According to r2SCAN meta-GGA, Cu2CdSiSSe3 (Cm) has a volume of the unit cell of 344.6 Å³ and a number of atoms in the cell of 16.
At the r2SCAN meta-GGA level, Ba$_2$MnTaS$_6$ (Fm$\bar{3}$m) shows a volume of the unit cell of 916.0 Å³, a number of formula units Z of 4 and a volume per atom of 22.90 Å³.
According to r²SCAN+rVV10, CsC$_5$ (C2/c) has a volume of the unit cell of 625.9 Å³ and a number of atoms in the cell of 48.
According to r2SCAN meta-GGA, SrP$_2$O$_6$ (P$\bar{1}$) has a volume of the unit cell (Z = 2) of 260.1 Å³.